Computed values

When MgO₂₄P₆Sb₂V₄ in C2, No. 5 is calculated with r2SCAN+U, the average Bader charge of Mg is 1.78 e, the average Bader charge of V is 1.85 e, the average Bader charge of Sb is 2.07 e, the average Bader charge of P is 3.88 e and the average Bader charge of O is -1.53 e.

When MnNi₂O₆Sb in P1, No. 1 is calculated with r2SCAN+U, the average Bader charge of Ni is 1.33 e, the average Bader charge of Mn is 1.87 e, the average Bader charge of Sb is 3.02 e and the average Bader charge of O is -1.26 e.